{"compound": "monoclinic NiAgRh3", "space_group": "Cm", "method": "DFT (PBEsol)", "formation energy from the elements [eV atom⁻¹]": 0.2}